| crystal | space group | case | method | remark | result |
|---|---|---|---|---|---|
| Zn3Ta2O8 | C2/c | electrons | HSE06 with spin–orbit coupling | - | highest power factor over relaxation time (300 K) 5.5 ×10¹⁰ W/(m K² s); highest power factor over relaxation time (600 K) 14 ×10¹⁰ W/(m K² s); highest power factor over relaxation time (900 K) 20 ×10¹⁰ W/(m K² s) |
| GaZr4N3 | P6_3/mmc | cadmium interstitial (Cd_i) | DFT (r2SCAN) | with one Ga atom pushed out of its site, with the framework broken | binding energy of one added Cd atom -0.83 eV |